Bi3InBa in Pmn2_1 was studied in r²SCAN+rVV10, where its density equals 8.21 g/cm³.

AlCa3Sb3 in Pnma was studied in r²SCAN, where its density equals 4.09 g/cm³, its energy above competing phases equals -16 meV/atom and its cohesive energy equals 3.52 eV/atom. Experiment gives it a density of 4.14 g/cm³ (orthorhombic, calculated from X-ray cell).

Within r²SCAN, Zn3MoTi2 in P4/mmm is found to have a density of 7.231 g/cm³, a mean distance to the nearest neighbour of 2.709 Å, a lattice constant a of 2.709 Å, a lattice constant c of 12.14 Å and a mean distance from the Mo site to its 12 nearest neighbours of 2.758 Å.

a-As–Se (10 at.% As and 90 at.% Se) was studied in r²SCAN+rVV10 (remark: a learned potential made the glass), where its density equals 4.22 g/cm³.

Within r²SCAN+D3(BJ), Mo3TaSSe7 in Pm is found to have a density of 7.119 g/cm³, a mean distance to the nearest neighbour of 2.507 Å, a lattice constant a of 5.765 Å, a lattice constant b of 3.327 Å, a lattice constant c of 12.81 Å and a β of the conventional cell of 90.14 °.

a-B0.64Ca0.36O1.32 was studied in r²SCAN+rVV10 (remark: a learned potential made the glass), where its density equals 2.596 g/cm³, its Young's modulus equals 57.985 GPa, its mean coordination of the cations equals 4.408, its mean bond length equals 1.932 Å and its formation energy equals -2.881 eV/atom.

Fe0.64Ni0.18B0.1P0.08 amorphous alloy was studied in r²SCAN (remark: a learned potential made the glass), where its density equals 7.48 g/cm³.

orthorhombic calcium metagermanate perovskite was studied in r²SCAN+rVV10, where its density equals 5.19 g/cm³, its energy above competing phases equals 45 meV/atom and its cohesive energy equals 5.52 eV/atom. Experiment gives it a density of 5.17 g/cm³ (perovskite).

Cd2Zn2CaBa in P-3m1 was studied in r²SCAN, where its density equals 5.404 g/cm³, its mean distance to the nearest neighbour equals 3.005 Å, its lattice constant a equals 4.809 Å, its lattice constant c equals 8.177 Å and its mean distance from the Cd site to its 3 nearest neighbours equals 2.777 Å.

CaCu4In in F-43m (+1.5% uniaxial strain along [001]) was studied in r²SCAN, where its density equals 7.284 g/cm³, its mean distance to the nearest neighbour equals 2.659 Å, its shortest distance from Cu to its first shell of neighbours equals 2.503 Å, its longest distance from Cu to its first shell of neighbours equals 2.563 Å and its mean transverse strain equals -0.478 %.

Within r²SCAN+rVV10, a-Si0.6La0.3P0.1O1.9 (remark: a learned potential made the glass) is found to have a density of 3.702 g/cm³, a Young's modulus of 65.706 GPa, a mean coordination of the cations of 4.943, a mean bond length of 2.007 Å and a formation energy of -3.170 eV/atom.

Within r²SCAN, Pd3Sc7H8 in P4/mmm is found to have a density of 4.96 g/cm³, an energy above competing phases of 3 meV/atom, a cohesive energy of 4.09 eV/atom and a states at Fermi level of 0.35 per eV per atom.